First-principles data

Task: estimate the r2SCAN result for Cr<sub>2</sub>CuFePtTe<sub>4</sub> [P3m1] (remark: the magnetic order is undecided).
Answer: magnetic moment 0.38 μB per atom

Task: estimate the r2SCAN result for S<sub>3</sub>Sc<sub>2</sub> [R-3].
Answer: magnetic moment 0.00 μB per atom

Task: estimate the rVV10 result for NbCo2 [P63/mmc].
Answer: magnetic moment 0.11 μB per atom

Q: What does r2SCAN give for RbPaV2O7 [P4/mmm]?
A: The magnetic moment is 0.00 μB per atom.

Q: What does r2SCAN give for CuSi15N32 [R-3] (remark: the magnetic order is undecided)?
A: The magnetic moment is 0.02 μB per atom.

Task: estimate the r²SCAN+rVV10 result for Nd<sub>6</sub>Zn<sub>5</sub> [Immm] (remark: 4f moments left out).
Answer: magnetic moment 0.00 μB per atom

Q: What does r²SCANh give for AgCuSiTe<sub>4</sub>Zn [Pc]?
A: The magnetic moment is 0.00 μB per atom.

Task: estimate the r²SCANh result for CaCrF<sub>6</sub> [R-3] (remark: the magnetic order is undecided).
Answer: magnetic moment 0.25 μB per atom

Task: estimate the r2SCAN result for Fe<sub>2</sub>OSe<sub>2</sub>Sr [Pmmn].
Answer: magnetic moment 0.00 μB per atom

Task: estimate the HSE06 result for Be<sub>2</sub>Te<sub>3</sub>Zn [Cmc2<sub>1</sub>].
Answer: magnetic moment 0.00 μB per atom

Q: What does PBEsol give for MnPdPtTe<sub>6</sub> [P312]?
A: The magnetic moment is 0.30 μB per atom.

Task: estimate the r²SCAN+rVV10 result for CoMo<sub>3</sub>P<sub>4</sub> [Pnnm].
Answer: magnetic moment 0.00 μB per atom